| compound | space group | method | remark | result |
|---|---|---|---|---|
| AlGa3Te4 | P3m1 | r²SCAN+rVV10 | - | net moment 0.00 μB per formula unit |
| Ga2CuAu4Mn | P4/mmm | rMS-RPBEl | not the ground state | magnetic moment 4.05 μB per formula unit |
| CoPd3Ni4 | I4/mmm | PBEsol+SOC | - | magnetic moment per formula unit 5.60 μB |
| L12 Ni3Pt | - | GGA-PBE | - | total spin moment 2.45 μB/formula unit |
| V3Fe7Ca6O24 | I-43d | r²SCAN+U | - | net magnetic moment 5.00 μB/formula unit |
| La4As3S | Cmmm | r²SCAN+rVV10 | - | net moment per formula unit 0.00 μB |
| ZrNa2TeO6 | P21/c | r2SCAN meta-GGA | - | total spin moment 0.00 μB/formula unit |
| RaLa2CoO5 | Immm | r²SCAN+U | - | magnetic moment 0.00 μB per formula unit |
| Sb4Te2S | R-3m | vdW-DF-cx | - | net magnetic moment per formula unit 0.00 μB |
| Co2Sc2Ge | Immm | r2SCAN meta-GGA | - | net moment 1.01 μB per formula unit |
| Ca2CoO4 | Fd-3m | r²SCAN+U | - | magnetic moment per formula unit 0.00 μB |
| RhReTa2 | Fm-3m | r2SCAN meta-GGA | - | magnetic moment 0.00 μB/formula unit |
| Mo4W2Rb3As6 | I4/mmm | r2SCAN meta-GGA | - | magnetic moment 0.00 μB per formula unit |
| Ir4NdCsSi4 | P4/nmm | r2SCAN meta-GGA | 4f moments left out | net magnetic moment per formula unit 0.00 μB |
| TmCsS2 | P63/mmc | HSE12s | other calculations of this phase find no net moment | magnetic moment 2.0 μB/formula unit |
| ZrYbS3 | R-3 | r²SCAN+rVV10 | - | total spin moment 0.00 μB/formula unit |
| Sn2Sb2Se4S | P-3m1 | HSE06+D3 | - | net moment 0.00 μB per formula unit |
| Ca3Cu4WO8 | C2/m | HSE06 hybrid DFT | - | net moment per formula unit 0.00 μB |
| GaCo2Fe | P4/mmm | DFT-LDA | other calculations of this phase find no net moment | magnetic moment per formula unit 4.71 μB |
| Cu2CoTiSe4 | I-42m | revTPSS | another spin order may be lower | magnetic moment 3.01 μB/formula unit |
| Gd2O2Te | I4/mmm | GGA-PBE | - | magnetic moment 0.00 μB per formula unit |
| Pt2ZrSe4 | P-3m1 | r²SCAN+rVV10 | - | net moment 0.00 μB/formula unit |
| InCu2K3F9 | C2/m | r²SCAN+U | - | net magnetic moment 1.00 μB per formula unit |
| Pd5PtFeMn | Pmmm | GGA-PBE | another spin order may be lower | total magnetic moment 8.62 μB per formula unit |
| Ba4Sb6Te9S4 | C2/m | r2SCAN meta-GGA | - | total magnetic moment per formula unit 0.00 μB |
| W2FeMnO8 | P2/c | r²SCAN+U | - | magnetic moment 1.00 μB/formula unit |
| AuV | P4/mmm | r2SCAN meta-GGA | - | net magnetic moment 0.00 μB per formula unit |
| Y2PS | R-3m | r2SCAN meta-GGA | - | total spin moment per formula unit 0.00 μB |
| GaCo4V2Mn | I4mm | GAM | another spin order may be lower | total magnetic moment per formula unit 7.94 μB |
| Ga8CoZr2 | P4/mmm | r2SCAN meta-GGA | - | total spin moment per formula unit 0.00 μB |
| Sr3GeSe3S | R3m | r²SCAN+rVV10 | - | net moment 0.00 μB/formula unit |
| Ag3Ni2 | I4/mmm | MVS | another spin order may be lower | total magnetic moment per formula unit 1.31 μB |